{"formula": "SrAg2AsS4", "sg": "I222, #23", "xc": "r2SCAN", "arsenic electric field gradient (Vzz) [×10²¹ V/m²]": 1.37, "EFG asymmetry parameter η at the As site": 0.61, "As NQCC (absolute value) [MHz]": 10.3, "maximum arsenic nuclear quadrupole resonance (NQR) frequency [MHz]": 5.45, "sulfur electric field gradient (Vzz) [×10²¹ V/m²]": 13.7, "EFG asymmetry parameter η at the S site": 0.59}
{"formula": "Tl3Br7Cl", "sg": "Cm, #8", "xc": "r2SCAN+rVV10", "chlorine electric field gradient (Vzz) [×10²¹ V/m²]": -3.63, "EFG asymmetry parameter η at the Cl site": 0.91, "Cl NQCC (absolute value) [MHz]": 7.16, "maximum chlorine nuclear quadrupole resonance (NQR) frequency [MHz]": 4.05}
{"formula": "Ca2MgIn2", "sg": "P4/mbm", "xc": "r2SCAN", "calcium electric field gradient (Vzz) [×10²¹ V/m²]": 1.63, "EFG asymmetry parameter η at the Ca site": 0.26, "Ca NQCC (absolute value) [MHz]": 1.61, "maximum calcium nuclear quadrupole resonance (NQR) frequency [MHz]": 0.343, "magnesium electric field gradient (Vzz) [×10²¹ V/m²]": 1.76, "EFG asymmetry parameter η at the Mg site": 0.00}
{"formula": "Ba2SiAsP", "sg": "Pmmn, #59", "xc": "r2SCAN+rVV10", "barium electric field gradient (Vzz) [×10²¹ V/m²]": 2.63, "EFG asymmetry parameter η at the Ba site": 0.95, "Ba NQCC (absolute value) [MHz]": 15.0, "maximum barium nuclear quadrupole resonance (NQR) frequency [MHz]": 8.55, "silicon electric field gradient (Vzz) [×10²¹ V/m²]": 3.33, "EFG asymmetry parameter η at the Si site": 0.59}
{"formula": "VMoRhPt", "sg": "Pmmm, #47", "xc": "r2SCAN", "vanadium electric field gradient (Vzz) [×10²¹ V/m²]": 2.22, "EFG asymmetry parameter η at the V site": 0.02, "V NQCC (absolute value) [MHz]": 2.79, "maximum vanadium nuclear quadrupole resonance (NQR) frequency [MHz]": 0.597, "molybdenum electric field gradient (Vzz) [×10²¹ V/m²]": -1.03}
{"formula": "Ca2Au3Ga4Sn", "sg": "P-4m2, #115", "xc": "r2SCAN", "calcium electric field gradient (Vzz) [×10²¹ V/m²]": 1.73, "EFG asymmetry parameter η at the Ca site": 0.18, "Ca NQCC (absolute value) [MHz]": 1.71, "maximum calcium nuclear quadrupole resonance (NQR) frequency [MHz]": 0.365, "tin electric field gradient (Vzz) [×10²¹ V/m²]": -12.7, "EFG asymmetry parameter η at the Sn site": 0.00}
{"formula": "TiNbCuAu", "sg": "P4mm, #99", "xc": "r2SCAN", "titanium electric field gradient (Vzz) [×10²¹ V/m²]": 1.57, "EFG asymmetry parameter η at the Ti site": 0.00, "Ti NQCC (absolute value) [MHz]": 9.37, "maximum titanium nuclear quadrupole resonance (NQR) frequency [MHz]": 2.01, "niobium electric field gradient (Vzz) [×10²¹ V/m²]": 3.87, "EFG asymmetry parameter η at the Nb site": 0.00}
{"formula": "Ir3ZnB2", "sg": "Pmma, #51", "xc": "r2SCAN", "zinc electric field gradient (Vzz) [×10²¹ V/m²]": -1.86, "EFG asymmetry parameter η at the Zn site": 0.11, "Zn NQCC (absolute value) [MHz]": 5.48, "maximum zinc nuclear quadrupole resonance (NQR) frequency [MHz]": 1.64}
{"formula": "Ca3MoN4", "sg": "Pnma", "xc": "r2SCAN", "molybdenum electric field gradient (Vzz) [×10²¹ V/m²]": -3.03, "EFG asymmetry parameter η at the Mo site": 0.44, "Mo NQCC (absolute value) [MHz]": 1.61, "maximum molybdenum nuclear quadrupole resonance (NQR) frequency [MHz]": 0.467}
{"formula": "Mn2CoIr", "sg": "I-4m2", "xc": "r2SCAN", "cobalt electric field gradient (Vzz) [×10²¹ V/m²]": 1.50, "EFG asymmetry parameter η at the Co site": 0.00, "Co NQCC (absolute value) [MHz]": 15.2, "maximum cobalt nuclear quadrupole resonance (NQR) frequency [MHz]": 3.26}
{"formula": "Na2SnHBr5", "sg": "Cmc21, #36", "xc": "r2SCAN+rVV10", "tin electric field gradient (Vzz) [×10²¹ V/m²]": -8.28, "EFG asymmetry parameter η at the Sn site": 0.01, "hydrogen electric field gradient (Vzz) [×10²¹ V/m²]": 1.72, "EFG asymmetry parameter η at the H site": 0.04, "H NQCC (absolute value) [MHz]": 0.119, "maximum hydrogen nuclear quadrupole resonance (NQR) frequency [MHz]": 0.090}
{"formula": "K2PbBe2F8", "sg": "R-3m", "xc": "r2SCAN", "beryllium electric field gradient (Vzz) [×10²¹ V/m²]": -0.072, "EFG asymmetry parameter η at the Be site": 0.00, "Be NQCC (absolute value) [MHz]": 0.091, "maximum beryllium nuclear quadrupole resonance (NQR) frequency [MHz]": 0.046}
{"formula": "Pt2AgSi4", "sg": "R-3m, #166", "xc": "r2SCAN", "silver electric field gradient (Vzz) [×10²¹ V/m²]": -10.8, "EFG asymmetry parameter η at the Ag site": 0.00}
{"formula": "NiPd2Pt2", "sg": "R-3m, #166", "xc": "r2SCAN", "nickel electric field gradient (Vzz) [×10²¹ V/m²]": -1.07, "EFG asymmetry parameter η at the Ni site": 0.00, "Ni NQCC (absolute value) [MHz]": 4.18, "maximum nickel nuclear quadrupole resonance (NQR) frequency [MHz]": 2.09, "palladium electric field gradient (Vzz) [×10²¹ V/m²]": -2.44, "EFG asymmetry parameter η at the Pd site": 0.00}
{"formula": "ordered K1.5Li0.5SeO4", "sg": "P-3m1, #164", "xc": "r2SCAN", "lithium electric field gradient (Vzz) [×10²¹ V/m²]": 0.00, "selenium electric field gradient (Vzz) [×10²¹ V/m²]": -3.07, "EFG asymmetry parameter η at the Se site": 0.00}
{"formula": "RbAg2AsS4", "sg": "I222, #23", "xc": "r2SCAN+rVV10", "arsenic electric field gradient (Vzz) [×10²¹ V/m²]": -1.02, "EFG asymmetry parameter η at the As site": 0.75, "As NQCC (absolute value) [MHz]": 7.65, "maximum arsenic nuclear quadrupole resonance (NQR) frequency [MHz]": 4.17, "sulfur electric field gradient (Vzz) [×10²¹ V/m²]": 20.6, "EFG asymmetry parameter η at the S site": 0.54}
{"formula": "Sr3Ca2Pt2", "sg": "C2/c, #15", "xc": "r2SCAN", "calcium electric field gradient (Vzz) [×10²¹ V/m²]": -3.14, "EFG asymmetry parameter η at the Ca site": 0.41, "Ca NQCC (absolute value) [MHz]": 3.10, "maximum calcium nuclear quadrupole resonance (NQR) frequency [MHz]": 0.653}
{"formula": "La5RuAg2", "sg": "Pbam, #55", "xc": "r2SCAN", "ruthenium electric field gradient (Vzz) [×10²¹ V/m²]": 17.4, "EFG asymmetry parameter η at the Ru site": 0.24, "Ru NQCC (absolute value) [MHz]": 194, "maximum ruthenium nuclear quadrupole resonance (NQR) frequency [MHz]": 57.5, "silver electric field gradient (Vzz) [×10²¹ V/m²]": 4.88, "EFG asymmetry parameter η at the Ag site": 0.92}
{"formula": "SrLa2Cu2O6", "sg": "I4/mmm, #139", "xc": "r2SCAN+U", "strontium electric field gradient (Vzz) [×10²¹ V/m²]": -6.42, "EFG asymmetry parameter η at the Sr site": 0.00, "Sr NQCC (absolute value) [MHz]": 47.4, "maximum strontium nuclear quadrupole resonance (NQR) frequency [MHz]": 7.90, "lanthanum electric field gradient (Vzz) [×10²¹ V/m²]": -18.9, "EFG asymmetry parameter η at the La site": 0.00}
{"formula": "LiBa4CuO4(CO3)2", "sg": "I-42m, #121", "xc": "r2SCAN", "carbon electric field gradient (Vzz) [×10²¹ V/m²]": 3.00, "EFG asymmetry parameter η at the C site": 0.14}
{"formula": "CsRbSnCl4", "sg": "I4mm, #107", "xc": "r2SCAN+rVV10", "cesium electric field gradient (Vzz) [×10²¹ V/m²]": -2.60, "EFG asymmetry parameter η at the Cs site": 0.00, "Cs NQCC (absolute value) [MHz]": 0.216, "maximum cesium nuclear quadrupole resonance (NQR) frequency [MHz]": 0.046, "rubidium electric field gradient (Vzz) [×10²¹ V/m²]": -2.49, "EFG asymmetry parameter η at the Rb site": 0.00}
{"formula": "Mg2Pt3CuSi4", "sg": "P-4m2, #115", "xc": "r2SCAN", "magnesium electric field gradient (Vzz) [×10²¹ V/m²]": 0.45, "EFG asymmetry parameter η at the Mg site": 0.05, "Mg NQCC (absolute value) [MHz]": 2.17, "maximum magnesium nuclear quadrupole resonance (NQR) frequency [MHz]": 0.651, "copper electric field gradient (Vzz) [×10²¹ V/m²]": 1.85, "EFG asymmetry parameter η at the Cu site": 0.00}
{"formula": "Ba2ZnReO6", "sg": "Fm-3m", "xc": "r2SCAN", "barium electric field gradient (Vzz) [×10²¹ V/m²]": -2.47, "EFG asymmetry parameter η at the Ba site": 0.00, "Ba NQCC (absolute value) [MHz]": 14.1, "maximum barium nuclear quadrupole resonance (NQR) frequency [MHz]": 7.04, "zinc electric field gradient (Vzz) [×10²¹ V/m²]": -0.22, "EFG asymmetry parameter η at the Zn site": 0.00}
{"formula": "KAuBr2", "sg": "R-3m, #166", "xc": "r2SCAN+rVV10", "potassium electric field gradient (Vzz) [×10²¹ V/m²]": 0.74, "EFG asymmetry parameter η at the K site": 0.00, "K NQCC (absolute value) [MHz]": 1.08, "maximum potassium nuclear quadrupole resonance (NQR) frequency [MHz]": 0.539, "bromine electric field gradient (Vzz) [×10²¹ V/m²]": 34.5, "EFG asymmetry parameter η at the Br site": 0.00}